DFT results

According to r2SCAN meta-GGA, pyrite-type zinc diselenide (space group Pa-3, no. 205) has a unit cell volume (Z = 4) of 250.9 Å³ and a volume per atom of 20.91 Å³.
According to DFT (PBEsol), SnSiO4 (space group I41md, no. 109) has a unit-cell volume of 240.9 Å³ and a number of formula units Z of 4.